Calculated properties

r²SCANh predicts that InO₃Si (C2/c) has a magnetic moment of 0.00 μB/formula unit. GGA-PBEsol predicts that CrFeCoCu (F-43m) (remark: doubtful; another spin order may be lower) has a magnetic moment of 5.89 μB/formula unit. r²SCAN gives rosiaite-type NiSb2O6 (P-31m) a magnetic moment of 0.00 μB/formula unit. r²SCAN+rVV10 predicts that CuF₇Hf (P2₁) has a magnetic moment of 0.00 μB/formula unit. r²SCAN+rVV10 gives SrGa2Te4 (I422) a magnetic moment of 0.00 μB/formula unit. r²SCAN+rVV10 gives Bi₂S₄Sr₃Te₂ (R3̄m) a magnetic moment of 0.00 μB/formula unit. r²SCAN predicts that GaH₃Rb (P1̄) has a magnetic moment of 0.00 μB/formula unit. HSE06 gives FNa₂S₂V (C2/m) a magnetic moment of 0.00 μB/formula unit.